Cr5B [Cmcm, no. 63] by r2SCAN meta-GGA => unit-cell volume 279.8 Å³, number of atoms in the cell 24
MgFe(CN)4 [Cmmm, no. 65] by r2SCAN meta-GGA => unit-cell volume (Z = 2) 270.4 Å³
Cu3SiSe4 [I-42m, no. 121] by r2SCAN+rVV10 => unit-cell volume 323.8 Å³, number of formula units Z 2
CsBr3 [P-1, no. 2] by B1WC => unit-cell volume (Z = 2) 378.1 Å³